C₈H₁₀K₂O₁₀ in P2₁/c, no. 14
functional: r2SCAN+rVV10
mean Bader basin volume V_Bader of K: 19.1 Å³
mean Bader basin volume V_Bader of H: 3.2 Å³
mean Bader basin volume V_Bader of C: 6.1 Å³
mean Bader basin volume V_Bader of O: 17.0 Å³

Cs₂Pd₃P₄O₁₄ in Cmc2₁, no. 36
functional: r2SCAN meta-GGA
mean Bader basin volume V_Bader of Cs: 38.4 Å³
mean Bader basin volume V_Bader of Pd: 20.1 Å³
mean Bader basin volume V_Bader of P: 2.9 Å³
mean Bader basin volume V_Bader of O: 16.3 Å³

BiAuCaSr in F4̄3m, no. 216
functional: r2SCAN+rVV10
mean Bader basin volume V_Bader of Sr: 19.4 Å³
mean Bader basin volume V_Bader of Ca: 15.4 Å³
mean Bader basin volume V_Bader of Au: 36.1 Å³
mean Bader basin volume V_Bader of Bi: 44.4 Å³

TiTaMo in C2/m
functional: r2SCAN meta-GGA
mean Bader basin volume V_Bader of Ti: 11.0 Å³
mean Bader basin volume V_Bader of Ta: 19.0 Å³
mean Bader basin volume V_Bader of Mo: 20.2 Å³

Pd₂Sr₄Ba in Ima2, no. 46
functional: r2SCAN meta-GGA
mean Bader basin volume V_Bader of Ba: 44.0 Å³
mean Bader basin volume V_Bader of Sr: 35.2 Å³
mean Bader basin volume V_Bader of Pd: 52.1 Å³

LuKGeSe₃ in P2₁/m, no. 11
functional: r2SCAN+rVV10
mean Bader basin volume V_Bader of K: 21.6 Å³
mean Bader basin volume V_Bader of Lu: 14.3 Å³
mean Bader basin volume V_Bader of Ge: 19.0 Å³
mean Bader basin volume V_Bader of Se: 36.3 Å³

CuIr₂Mg₆ in P3̄m1, no. 164
functional: r2SCAN meta-GGA
mean Bader basin volume V_Bader of Mg: 6.2 Å³
mean Bader basin volume V_Bader of Ir: 44.9 Å³
mean Bader basin volume V_Bader of Cu: 21.3 Å³

La₅KC₂Cl₁₀ in P2₁/c, no. 14
functional: r2SCAN+rVV10
mean Bader basin volume V_Bader of K: 20.7 Å³
mean Bader basin volume V_Bader of La: 21.5 Å³
mean Bader basin volume V_Bader of C: 15.5 Å³
mean Bader basin volume V_Bader of Cl: 31.1 Å³